First-principles data

[GGA-PBEsol] Cr2Ga in I4/mcm: density of states within about 0.2 eV of the Fermi level = 1.054 states/eV per atom
[LAK] CuAuAgIn in F-43m: density of states within about 0.2 eV of the Fermi level = 0.248 states/eV per atom, mean Fermi velocity = 14.12 10⁵ m/s
[TM] rhombohedral As: density of states within about 0.2 eV of the Fermi level = 0.103 states/eV per atom
[MS-B86bl] SrMoF6 in R-3m: density of states within about 0.2 eV of the Fermi level = 0.708 states/eV per atom, spin polarisation near the Fermi level = 100 %, largest spin moment on one atom = 1.735 μB
[r2SCAN+rVV10] Hf2NiSi2 in C2/m: density of states within about 0.2 eV of the Fermi level = 0.512 states/eV per atom
[r²SCAN] Rh3Co2 in Cmmm: density of states within about 0.2 eV of the Fermi level = 0.929 states/eV per atom, spin polarisation near the Fermi level = -10.27 %, largest spin moment on one atom = 2.205 μB
[GAM] Zr2TiRh in P4/mmm: density of states within about 0.2 eV of the Fermi level = 1.361 states/eV per atom, mean Fermi velocity = 2.499 10⁵ m/s
[LDA] MoAlN2 in P3m1: density of states within about 0.2 eV of the Fermi level = 0.719 states/eV per atom, mean Fermi velocity = 2.417 10⁵ m/s
[HSE06] AsTe2 in P-3m1, (10-10) surface, 14.3 Å film (remark: doubtful): density of states within about 0.2 eV of the Fermi level = 0.446 states/eV per atom
[r²SCAN] HgZnPb2Bi4 in I-4, on the lattice of HgZnSn2Bi4: density of states within about 0.2 eV of the Fermi level = 0.185 states/eV per atom
[optB88-vdW] ScAlSi in P-62m: density of states within about 0.2 eV of the Fermi level = 0.439 states/eV per atom
[LDA] TiNi4Ga in Cmmm, on the lattice of ScNi4Ga: density of states within about 0.2 eV of the Fermi level = 0.840 states/eV per atom
[GGA-PBEsol] Sr2NiCuSb2 in P-6m2: density of states within about 0.2 eV of the Fermi level = 0.562 states/eV per atom, shear modulus (Hill average) = 30.75 GPa, Young's modulus (Hill average) = 78.50 GPa, elastic constant C11 = 120.2 GPa, elastic constant C12 = 61.59 GPa, elastic constant C13 = 30.06 GPa
[r2SCAN+SOC] BaLa2Ir in R-3m, +1% biaxial strain in the (0001) plane: density of states within about 0.2 eV of the Fermi level = 0.886 states/eV per atom, energy relative to the unstrained cell = 1.515 meV/atom, mean in-plane stress, positive in tension = 0.590 GPa
[LDA] CaIn2Sb in P4/mmm, at 4.5 GPa: density of states within about 0.2 eV of the Fermi level = 0.440 states/eV per atom
[optB88-vdW] NbW2S4Te2 in Cm: density of states within about 0.2 eV of the Fermi level = 0.407 states/eV per atom
[r2SCAN+SOC] Pd4AuSn in C2/m, -0.75% uniaxial strain along [001]: density of states within about 0.2 eV of the Fermi level = 0.392 states/eV per atom, energy relative to the unstrained cell = 0.287 meV/atom, uniaxial stress, positive in tension = -0.809 GPa
[v2-sregTM] CaMnSn in P4/nmm, on the lattice of CaRhSn: density of states within about 0.2 eV of the Fermi level = 0.733 states/eV per atom, spin polarisation near the Fermi level = -19.43 %, largest spin moment on one atom = 3.658 μB
[r2SCAN+SOC] Ta5W4Pd in P4/mmm, (110) surface, 9.1 Å film: density of states within about 0.2 eV of the Fermi level = 0.716 states/eV per atom
[GGA-PBEsol] In6GaBi in P4/mmm: density of states within about 0.2 eV of the Fermi level = 0.465 states/eV per atom
[HSEsol+SOC] HfAlSe in P4/nmm: density of states within about 0.2 eV of the Fermi level = 0.239 states/eV per atom
[LDA] Hf4N in Cmmm: density of states within about 0.2 eV of the Fermi level = 0.518 states/eV per atom
[r2SCAN+rVV10] TaTi2S2Se4 in P3m1: density of states within about 0.2 eV of the Fermi level = 0.328 states/eV per atom
[MVS] MgYAlGe2 in P3m1: density of states within about 0.2 eV of the Fermi level = 0.088 states/eV per atom
[LDA] TaCo7 in Fm-3m: density of states within about 0.2 eV of the Fermi level = 1.313 states/eV per atom, spin polarisation near the Fermi level = -38.45 %, largest spin moment on one atom = 1.653 μB
[revTPSS] LaCuO3 in R-3c, -1% uniaxial strain along [0001]: density of states within about 0.2 eV of the Fermi level = 0.263 states/eV per atom
[rSCAN] LaAuSi in P63mc (remark: doubtful): density of states within about 0.2 eV of the Fermi level = 0.442 states/eV per atom
[GGA-PBEsol] AsTe in Fm-3m, +0.5% uniaxial strain along [001]: density of states within about 0.2 eV of the Fermi level = 0.503 states/eV per atom, mean Fermi velocity = 15.62 10⁵ m/s, energy relative to the unstrained cell = 0.212 meV/atom, uniaxial stress, positive in tension = 0.698 GPa
[vdW-DF-cx] TaAlGe in Cmcm, on the lattice of HfAlGe: density of states within about 0.2 eV of the Fermi level = 0.318 states/eV per atom
[r2SCAN+SOC] MgZnGaAl2 in I4mm: density of states within about 0.2 eV of the Fermi level = 0.222 states/eV per atom
[r²SCAN] Zr2InN in R-3m: density of states within about 0.2 eV of the Fermi level = 0.440 states/eV per atom, mean Fermi velocity = 3.944 10⁵ m/s, shear modulus (Hill average) = 78.74 GPa, Young's modulus (Hill average) = 198.9 GPa, elastic constant C11 = 262.6 GPa, elastic constant C12 = 63.26 GPa
[mBEEF] InCoS2 in R-3m: density of states within about 0.2 eV of the Fermi level = 0.354 states/eV per atom, mean Fermi velocity = 3.764 10⁵ m/s